Simulation summary

Compound  Symmetry  System  Method  Remark  Result
Mg3VO4  Pm-3m  temperature: 300  Boltzmann equation in PET-OMat, on a structure that the potential relaxed and DFT didn't  without scattering by spins  average lattice thermal conductivity at 300 K from the Boltzmann transport equation with a machine-learned potential 26.93 W m⁻¹ K⁻¹; lattice thermal conductivity along the most conductive direction at 300 K from the Boltzmann transport equation with a machine-learned potential 26.93 W m⁻¹ K⁻¹; lattice contribution to the thermal conductivity at 300 K, minimized over direction (Boltzmann equation, ML interatomic potential) 26.93 W m⁻¹ K⁻¹; lattice thermal conductivity anisotropy ratio κ_max/κ_min at 300 K (BTE, machine-learned potential) 1.00; κL,avg (300 K, isotopically pure, BTE, MLIP) 27.92 W m⁻¹ K⁻¹; MLIP lattice thermal conductivity in the a direction at 300 K from the phonon BTE 26.93 W m⁻¹ K⁻¹
PbNd3MgSb3O14  P3121  temperature: 300  Boltzmann equation in PET-OMat, on a structure that the potential relaxed and DFT didn't  -  average lattice thermal conductivity at 300 K from the Boltzmann transport equation with a machine-learned potential 1.74 W m⁻¹ K⁻¹; κL,avg (300 K, isotopically pure, BTE, MLIP) 1.75 W m⁻¹ K⁻¹; phonon ⟨Γ/ω⟩ at 300 K (MLIP, BTE) 2.80 %; coherence (tunnelling) conductivity normalised to total κL at 300 K (BTE, MLIP force constants) 34.00 %; 4ph share of the total scattering rate of heat-carrying phonons at 300 K (phonon BTE with an ML potential) 4.0 %; Λ at κ_cum/κL = 0.5 (MLP-based phonon BTE, 300 K) 41.1 nm
vanadium oxytrifluoride (VOF3)  Cc  temperature: 300  Boltzmann equation in PET-MAD, on a structure that the potential relaxed and DFT didn't  -  average lattice thermal conductivity at 300 K from the Boltzmann transport equation with a machine-learned potential 1.73 W m⁻¹ K⁻¹; lattice thermal conductivity along the most conductive direction at 300 K from the Boltzmann transport equation with a machine-learned potential 2.73 W m⁻¹ K⁻¹; lattice contribution to the thermal conductivity at 300 K, minimized over direction (Boltzmann equation, ML interatomic potential) 1.14 W m⁻¹ K⁻¹; lattice thermal conductivity anisotropy ratio κ_max/κ_min at 300 K (BTE, machine-learned potential) 2.40; κL,avg (300 K, isotopically pure, BTE, MLIP) 1.73 W m⁻¹ K⁻¹; phonon ⟨Γ/ω⟩ at 300 K (MLIP, BTE) 4.60 %
thorium oxytelluride (ThOTe)  P4/nmm  temperature: 300  Boltzmann equation in PET-MAD, on a structure that the potential relaxed and DFT didn't  -  average lattice thermal conductivity at 300 K from the Boltzmann transport equation with a machine-learned potential 6.44 W m⁻¹ K⁻¹; lattice thermal conductivity along the most conductive direction at 300 K from the Boltzmann transport equation with a machine-learned potential 8.51 W m⁻¹ K⁻¹; lattice contribution to the thermal conductivity at 300 K, minimized over direction (Boltzmann equation, ML interatomic potential) 2.31 W m⁻¹ K⁻¹; lattice thermal conductivity anisotropy ratio κ_max/κ_min at 300 K (BTE, machine-learned potential) 3.69; κL,avg (300 K, isotopically pure, BTE, MLIP) 6.70 W m⁻¹ K⁻¹; phonon ⟨Γ/ω⟩ at 300 K (MLIP, BTE) 1.04 %